Simulation summary

With r²SCAN+rVV10 with HSE06 band edges, we obtain for tetragonal CuGaSe₂(110)/cubic Si(110) (remark: this method missed its lab check) a ΔEc (CuGaSe₂ relative to Si) of -0.10 eV. With r²SCAN+rVV10 with HSE06 band edges, we obtain for cubic BAs(110)/cubic BeS(110) (remark: this method missed its lab check) a ΔEc (BAs relative to BeS) of 0.24 eV. Calculations on cubic CuCl(110)/cubic Si(110), coincidence cell 2 with r²SCAN+rVV10 with HSE06 band edges (remark: this method missed its lab check) yield a ΔEc (CuCl relative to Si) of 1.21 eV.